Simulation summary

crystal	space group	functional	result
PbSr4O6	#167	r²SCAN	in-plane (ab) electron effective mass 0.42 m₀; electron effective mass me* along the c direction 0.44 m₀
C22H20N4O6	#2	r²SCAN+rVV10	electron mass 3° off the a-axis 2.0 m₀; electron effective mass along a direction 13° from [001] 3.8 m₀; electron effective mass at 10° from the normal to the ac plane 6.6 m₀
Cs3LaHo2Se6	C2/m	r²SCAN+rVV10	effective electron mass in the b direction 0.47 m₀; electron mass 5° off the a-axis 0.48 m₀; effective mass of electrons at an angle of 5° to the normal of the ab plane 0.58 m₀
Hg2CaK3F9	#164	r²SCAN	in-plane (ab) electron effective mass 0.52 m₀; electron effective mass me* along the c direction 0.75 m₀